r2SCAN predicts that the interface between ZrSi2 and Si(110), with interfacial Te has an interfacial energy σ of 1.19 J m-2. r2SCAN with HSE06 band edges gives oxygen-site nitrogen (NO) in monoclinic Ba8In8O19 [No. 8] (site 4b at 0.22 0.11 0.26) a (0/−) charge transition level above the VBM of 1.36 eV and a (0/−) charge transition level below the CBM of 1.15 eV. r2SCAN predicts that tetragonal CaSc2Cu3 [No. 123] has a real part of the relative permittivity at 633 nm of -4.6 and an imaginary permittivity ε″ at 633 nm of 8.9. r2SCAN predicts that monoclinic KNaIn2I4 [No. 10] has a formation energy from the elements of -1.15 eV/atom. r2SCAN gives orthorhombic V3Mn4Al [No. 47] a V 3d orbital occupancy per atom of 3.9, an E_F-referenced center of mass of the occupied V 3d partial DOS of -1.89 eV, a Mn 3d orbital occupancy per atom of 5.8, an E_F-referenced center of mass of the occupied Mn 3d partial DOS of -2.54 eV, an Al 3p orbital occupancy per atom of 2.7 and an E_F-referenced center of mass of the occupied Al 3p partial DOS of -3.34 eV. r2SCAN+rVV10 predicts that Ba2Pd4SnBi3 [P-4m2] has an unscreened plasma energy of the conduction electrons of 4.15 eV, a smallest eigenvalue of the unscreened plasma frequency tensor of 2.39 eV, a lowest plasmon energy of 10.81 eV, a Q_LSP (−ε′/ε″) at 633 nm of 0.76, a solar energy absorption of an opaque layer of 42 % and a T_vis of a 10 nm film of 56 %. PBEsol + SOC predicts that tetragonal Ag3SnTe4 [No. 121] has a phonon energy at which the cumulative resistivity at 77 K reaches 50% of its total of 4.2 meV. r2SCAN gives monoclinic Hf2IrCu [No. 11] a 5d-projected local density of states at the Fermi level per eV per hafnium atom of 0.61, a 5d-projected local density of states at the Fermi level per eV per iridium atom of 0.15 and a 3d-projected local density of states at the Fermi level per eV per copper atom of 0.086. r2SCAN+D3(BJ) gives S [Cmcm] (at 2 GPa) a softest optical mode frequency at q = 0 (negative if unstable) of 78.69 cm-1. PBEsol + SOC predicts that tetragonal ZrTa2Al4 [No. 139] has an intrinsic resistivity at 300 K of 49.0 μΩ·cm. r2SCAN + SOC gives conduction electrons in orthorhombic Ca3AlAs3 [No. 62] a 900 K Seebeck coefficient when doped to 1e+18 carriers per cubic centimeter of -547 μV/K, a 900 K Seebeck coefficient when doped to 1e+19 carriers per cubic centimeter of -358 μV/K and a 900 K Seebeck coefficient when doped to 1e+20 carriers per cubic centimeter of -171 μV/K. r2SCAN predicts that triclinic K2ZnCr4O14·2H2O [No. 2] has an electron effective mass at 6° from [1−10] of 6.3 m_0 and an electron effective mass at 2° from [110] of 6.6 m_0.